DFT results

r2SCAN gives W3Co (space group Pm-3n) a unit cell volume (8 atoms) of 117.8 Å³ and a volume per atom of 14.72 Å³. r²SCAN+rVV10 predicts that HgZn₂Te₂I₂ (space group P4̄m2, No. 115) has a unit cell volume (Z = 1) of 234.7 Å³. r²SCAN+rVV10 gives Ge₄SSeTe₂ (space group Pm, No. 6) a unit cell volume of 203.8 Å³, a number of formula units Z of 1 and a volume per atom of 25.48 Å³. PBEsol predicts that KNdS2 (space group R-3m) has a unit cell volume (hexagonal axes, 12 atoms) of 318.3 Å³ and a volume per atom of 26.53 Å³.